First-principles data

| Compound | Symmetry | Theory | Result |
|---|---|---|---|
| trigonal HfCr3Al2C2 | P3m1 | SevenNet-l3i5 (machine-learned potential) | conventional cell volume (8 atoms) 101.6 Å³ |
| rhombohedral Nd2Au2Zn15 | R-3m | r2SCAN | cell volume (hexagonal axes) 928.5 Å³; number of atoms in the cell 57 |
| monoclinic AgHg2GaSe2S2 | Cm | PET-MAD-S 1.6 (machine-learned potential) | cell volume V (16 atoms) 409.7 Å³ |
| trigonal In7Sn2 | P-31m | r2SCAN+SOC | unit-cell volume (9 atoms) 238.4 Å³ |